Simulation summary

Compound; Space group; System; Theory; Remark; Result
Nb3SBr7; P3m1; Nb vacancy; HSE06; further charges may be stable; "(0/-) defect level above the top of the valence band 0.75 eV; (0/-) defect level below the bottom of the conduction band 0.85 eV"
MgSc2SnO6(2-1-16) slab; R-3; -; r2SCAN; -; surface energy γ 1.14 J/m^2
Ag2CdGeTe4; I-42m; -; PBEsol; -; "lowest Γ-point phonon frequency excluding acoustic modes (imaginary reported as negative) 27.23 cm-1; orientation-averaged phonon thermal conductivity at 300 K 1.330 W/m·K; basal-plane (⊥ c) lattice thermal conductivity at T = 300 K 1.393 W/m·K; κL,c(300 K) 1.206 W/m·K; average κL at 300 K (isotopically pure) 1.341 W/m·K"
MnFeI6; C2/m; -; HSE06; -; "maximum absolute local magnetic moment on Mn (atomic-sphere integration) 4.37 Bohr magnetons; maximum absolute local magnetic moment on Fe (atomic-sphere integration) 3.94 Bohr magnetons; maximum absolute local magnetic moment on I (atomic-sphere integration) 0.18 Bohr magnetons"
B1 CdO; -; -; Boltzmann equation in r²SCAN; without scattering by electrons; "highest-to-lowest directional ratio of lattice thermal conductivity κl at 300 K obtained by solving the BTE with r2SCAN force constants 1.00; r2SCAN BTE phonon thermal conductivity κph in the direction of poorest heat conduction at 300 K 11.67 W/m·K; κl,avg at T = 300 K (r²SCAN) 11.7 W/m·K"
MgHfFe2Si2H2; P4mm; -; PBEsol; -; "G 69 GPa; Young modulus 177 GPa"
Y2ScMg3; P4/mmm; -; r2SCAN; -; "Vzz at the Y nucleus -0.61 ×10²¹ V/m²; asymmetry parameter η of the Y EFG tensor 0.00; Vzz at the Sc nucleus 0.42 ×10²¹ V/m²; asymmetry parameter η of the Sc EFG tensor 0.00; abs(CQ) for Sc 2.24 MHz; highest nuclear quadrupole resonance frequency of scandium 0.480 MHz"
cubic YPtSb(110)/cubic CdTe(110) heterojunction; -; -; r²SCAN+rVV10 with HSE06 band edges; -; "barrier height for holes going from YPtSb to CdTe 1.60 eV; barrier height for electrons going from CdTe to YPtSb 0.95 eV"
In4Ga2P3As3; P3m1; -; PET-OMAD-S (machine-learned potential); -; "C44 25.61 GPa; Poisson's ratio νH in the Hill approximation 0.293; empirically estimated Vickers hardness 4.460 GPa; aggregate compressional wave velocity VP 4.458 km/s; aggregate shear-wave velocity VS 2.413 km/s; θD from the mean sound velocity 274.2 K"
BaCu2Se2; Pnma; (210) surface; r2SCAN; -; surface ionization potential 4.07 eV
La5Pb3P; P63/mcm; -; r2SCAN; -; "total solar absorptance of an opaque surface 54 %; visible transmittance T_vis at a film thickness of 10 nm 27 %; width of the energy range where the principal components of Re ε differ in sign 0.00 eV; mean imaginary part of the interband dielectric function from 800 to 2500 nm 22"
Hg0.5625Cd0.4375S0.625Se0.375/Hg0.125Zn0.875Se0.3125Te0.6875 heterostructure (substrate: InP(001)); -; -; HSE06+SOC; -; "barrier height for electrons going from Hg0.5625Cd0.4375S0.625Se0.375 to Hg0.125Zn0.875Se0.3125Te0.6875 1.382 eV; barrier height for holes going from Hg0.5625Cd0.4375S0.625Se0.375 to Hg0.125Zn0.875Se0.3125Te0.6875 -0.695 eV; computed Eg(Hg0.5625Cd0.4375S0.625Se0.375) 0.745 eV; computed Eg(Hg0.125Zn0.875Se0.3125Te0.6875) 1.432 eV"
Ti33.33O66.67 glass; -; Ba replacing Ti (BaTi), mean over sites; HSE06; "this method missed its lab check; a learned potential made the glass"; "ε_vert(-1→-2) − E_VBM 2.86 eV; unrelaxed charge transition level, energy below E_CBM, -1 → -2 in the -1 geometry 1.38 eV"
ZrMoN2(001) slab; Pnma; terminated by Zr over N; r2SCAN; -; E_vac − EF 3.73 eV
V2CrSi; P42/mmc; -; r2SCAN; -; "⟨q_Bader⟩(V) 0.58 e; ⟨q_Bader⟩(Cr) 0.14 e; ⟨q_Bader⟩(Si) -1.30 e"
B2 CoFe; Pm-3m; -; PBEsol+DMFT; -; "highest long-lived on-site d-electron moment in the paramagnetic (PM) phase 2.313 Bohr magnetons; largest instantaneous d-electron local moment 2.616 Bohr magnetons"